Computed values

compound & space group & method & result \\
\hline
K2PtS2 & Immm & HSE06 & unit cell volume (10 atoms) 244.3 Å³; volume per atom 24.43 Å³ \\
TiBrCl & P-3m1 & r2SCAN+rVV10 & unit cell volume (Z = 2) 129.3 Å³; volume per atom 21.55 Å³ \\
Ni$_{5}$Pr & P6/mmm & r2SCAN & unit cell volume (6 atoms) 83.16 Å³; volume per atom 13.86 Å³ \\
Ni$_{8}$Si$_{2}$Zn & C2/m & r2SCAN & unit cell volume 236.7 Å³; number of formula units Z 2 \\
C$_{5}$Mo$_{2}$Si$_{2}$W & R3m & r2SCAN & unit cell volume (hexagonal axes) 354.6 Å³; number of formula units Z 3 \\
InSn & P3m1 & r2SCAN & unit cell volume 107.7 Å³; number of atoms in the cell 4 \\
In$_{4}$PtSr & Cmcm & PBEsol & unit cell volume 575.1 Å³; number of formula units Z 4 \\
Ag$_{4}$InSn & P4/mmm & PBEsol & unit cell volume (Z = 1) 113.2 Å³ \\
Mn$_{3}$S$_{2}$Se & Cmc2$_{1}$ & r2SCAN & unit cell volume (Z = 4) 540.7 Å³ \\
AlGa$_{2}$In$_{3}$Sb$_{6}$ & P31m & PET-MAD-S 1.6 (machine-learned potential) & unit cell volume 384.5 Å³; number of atoms in the cell 12; volume per atom 32.04 Å³ \\
SrCa2P2 & P-3m1 & r2SCAN & unit cell volume (Z = 1) 143.7 Å³ \\
At$_{5}$Ce$_{4}$Ru & C2/m & r2SCAN+rVV10 & unit cell volume (Z = 2) 777.8 Å³; volume per atom 38.89 Å³ \\